Cu3VO3Te (space group R3m, #160) by PET-OMAD-S (machine-learned potential) (remark: without LO-TO splitting) -> highest zone-center phonon 703 cm⁻¹
magnesium lead tin sulfide (MgPb2SnS4) (space group C2/m, #12) by HSE12 -> calculated band gap 1.0 eV
Ag2GeSeS2 (space group Cmc21), electrons by HSE06 with spin–orbit coupling -> Seebeck coefficient at 600 K (doping 1e+18 per cm³) -367 μV/K, Seebeck coefficient at 600 K (doping 1e+19 per cm³) -182 μV/K, Seebeck coefficient at 600 K (doping 1e+20 per cm³) -59 μV/K
rubidium silver telluride (RbAg3Te2) (space group C2/m, #12), (110) face by r²SCAN+rVV10 -> surface energy 0.4 J/m²
V2SbO6 (space group P42nm) by r²SCAN+U -> Neel temperature 53 K, mean field temperature 95 K, Curie Weiss temperature 59 K, magnon bandwidth 76 meV, fastest magnon speed 2.8 km/s, slowest magnon speed 2.1 km/s
Cu4ScTe4 (space group I-42m) by r2SCAN -> electrons per atom (filled shells, Te 5p) 4.7, band centre from the Fermi level (filled shells, Te 5p) -2.87 eV
VNi5Ir6 intermetallic (space group Immm, #71) by r2SCAN -> resistivity times mean free path along worst axis 10.6 ×10⁻¹⁶ Ω m², spin polarisation of current -5 %
KHfSe2F (space group P21/m, #11) by r²SCAN+rVV10 -> hole mass (along b) 0.15 m_e, hole mass (along c) 3.6 m_e, hole mass (normal to the bc plane) 43 m_e
PtSeS (space group P2/m, #10) by r2SCAN (remark: doubtful: it includes the strain energy of another functional's geometry) -> formation energy -0.5 eV per atom
Ba6Sn2NF (space group Fm-3m, #225) by r²SCAN+rVV10 -> field gradient Vzz (Ba) -7.03 ×10²¹ V/m², field gradient's asymmetry (Ba) 0.00, quadrupole coupling size (Ba) 40.1 MHz, highest NQR line (Ba) 20.1 MHz, field gradient Vzz (Sn) 0.00 ×10²¹ V/m², field gradient Vzz (N) 0.00 ×10²¹ V/m²
silver tin antimonide (AgSn2Sb3) (space group Cc, #9), (20-1) face by r²SCAN+rVV10 -> surface energy 0.6 J/m²
nickel niobium telluride (NiNbTe) (space group P3m1, #156), on the lattice of NiSbTe by HSE06 -> magnetic moment 0.3 μB per atom
aluminum vanadium oxide (AlV3O6) (space group R3, #146) by r2SCAN (remark: not the ground state) -> volume 10 Å³ per atom
NaFeP2O8 (space group P-1) by r²SCAN+U shifted to the HSE06 gap -> refractive index at 589 nm (at 20° from c) 1.68, refractive index at 589 nm (at 21° from b) 1.73, refractive index at 589 nm (at 39° from a) 1.81
yttrium manganese cobalt boride (YMnCo3B) (space group P6/mmm, #191) by r2SCAN (remark: metallic, and in good metals electrons carry most of the heat) -> bulk over shear modulus 2.98, longitudinal sound speed 5.21 km/s, transverse sound speed 2.51 km/s, mean sound speed 2.82 km/s, Debye temperature 358 K, minimum lattice thermal conductivity 1.0 W/(m K)
BaCuO2 (space group P4/mmm) by RPA@r²SCAN -> formation energy -1.8 eV per atom